Formula	Space group	Functional	Remark	Total magnetic moment per formula unit [μB]
Tb12P3Se10	R-3m	r2SCAN meta-GGA	4f moments left out	0.00
trigonal BeGa2N2 (beryllium gallium nitride)	P3m1	r2SCAN meta-GGA	-	0.00
triclinic CuGe6Te7	P-1	r2SCAN+rVV10	-	0.00
rhombohedral Ga3Te2 (gallium telluride)	R3m	r2SCAN+rVV10	-	0.00
rhombohedral Sr2RuIO6	R-3	r2SCAN meta-GGA	-	0.00
tetragonal KAlSi (potassium aluminum silicide)	P4/nmm	r2SCAN meta-GGA	-	0.00
orthorhombic RbBaP (rubidium barium phosphide)	Pbcn	r2SCAN+rVV10	-	0.00
hexagonal Mo3VS8 (molybdenum vanadium sulfide)	P-6m2	DFT (PBEsol)	-	0.67
cubic Sb4Si3O12	P-43m	DFT (PBE)	-	0.00
trigonal Pd3Sb2Se2	P-3m1	r2SCAN meta-GGA	-	0.00
tetragonal La3SiH4	P4/mmm	r2SCAN meta-GGA	-	0.00
trigonal ScIn2Te3 (scandium indium telluride)	P-3m1	r2SCAN meta-GGA	-	0.00